First-principles data

Q: What does r²SCAN+rVV10 give for TiC(100) deposited on rhombohedral InSe(0001)?
A: The shortest distance across is 3.15 Å and the interface dipole is 0.00 eV.

Task: estimate the r²SCAN+rVV10 result for Ni3B(010) deposited on Bi2Te2Se(0001).
Answer: shortest distance across 2.44 Å

Task: estimate the r²SCAN+rVV10 result for Fe2B(101) deposited on rhombohedral GeTe(11-20).
Answer: shortest distance across 2.18 Å and interface dipole -0.49 eV

Task: estimate the r²SCAN+rVV10 result for Pd2Si(0001) deposited on ZrSe2(0001).
Answer: shortest distance across 2.57 Å and interface dipole -0.73 eV

Q: What does r²SCAN+rVV10 give for I4/mmm TaNi2(110) on P21/m ZrSe3(001)?
A: The shortest distance across is 2.42 Å and the interface dipole is 0.06 eV.

Q: What does r²SCAN+rVV10 give for Pm-3m CoAl(110) on Im-3m Cr(110)?
A: The shortest distance across is 2.53 Å.

Task: estimate the r²SCAN+rVV10 result for P63mc MoN(10-10) on Cmcm InVO4(011).
Answer: shortest distance across 2.00 Å and interface dipole -0.36 eV

Q: What does r²SCAN+rVV10 give for Ag(111) deposited on LaSeF(0001), coincidence cell 2?
A: The shortest distance across is 2.61 Å and the interface dipole is -0.0165 eV.